At the r2SCAN level, BaGa2GeS6 (BGGS) in P1, #1 (600 K) shows a frequency below which phonons contribute 50% of κ_L of 32 cm⁻¹ and a frequency below which phonons contribute 90% of κ_L of 159 cm⁻¹.
At the r2SCAN+rVV10 level, Rb2PtAs2 in Cmcm, #63 (300 K) shows a frequency below which phonons contribute 50% of κ_L of 22 cm⁻¹ and a frequency below which phonons contribute 90% of κ_L of 77 cm⁻¹.
According to r2SCAN, Nd2HgO4 in C2/m, #12 (600 K) has a frequency below which phonons contribute 50% of κ_L of 40 cm⁻¹ and a frequency below which phonons contribute 90% of κ_L of 127 cm⁻¹.
According to r2SCAN+U, MnHf4(PO4)6 in R-3, #148 (300 K) has a frequency below which phonons contribute 50% of κ_L of 50 cm⁻¹ and a frequency below which phonons contribute 90% of κ_L of 145 cm⁻¹.
According to r2SCAN+U, AgZnFeF6 in P-31c, #163 (300 K) has a frequency below which phonons contribute 50% of κ_L of 43 cm⁻¹ and a frequency below which phonons contribute 90% of κ_L of 201 cm⁻¹.
At the r2SCAN level, SrGa2P2 in R-3m, #166 (600 K) shows a frequency below which phonons contribute 50% of κ_L of 75 cm⁻¹ and a frequency below which phonons contribute 90% of κ_L of 135 cm⁻¹.
At the r2SCAN level, LaAl(BO3)2 in R-3, #148 (300 K) shows a frequency below which phonons contribute 50% of κ_L of 71 cm⁻¹ and a frequency below which phonons contribute 90% of κ_L of 325 cm⁻¹.
According to r2SCAN, Sr2BiScO6 in P21/c (at 600 K) has a frequency below which phonons contribute 50% of κ_L of 52 cm⁻¹ and a frequency below which phonons contribute 90% of κ_L of 173 cm⁻¹.